{"formula": "amorphous Sb35Ag7Se58", "xc": "r2SCAN+rVV10", "remark": "a learned potential made the glass", "harmonic heat capacity (100 K) [J/(g K)]": 0.202, "harmonic heat capacity (150 K) [J/(g K)]": 0.230, "harmonic heat capacity (200 K) [J/(g K)]": 0.242, "harmonic heat capacity (250 K) [J/(g K)]": 0.248, "harmonic heat capacity (300 K) [J/(g K)]": 0.252, "harmonic heat capacity (400 K) [J/(g K)]": 0.255}